Simulation summary

When SnPb2MgS4 (C2/m, No. 12) is calculated with PBEsol (remark: without LO-TO splitting), the maximum zone-center phonon frequency (no LO-TO splitting) is 244 cm-1. We ran HSE06 on AlRuNi2C (P4/mmm) (remark: without LO-TO splitting) and found that its maximum zone-center phonon frequency (no LO-TO splitting) is 616 cm-1.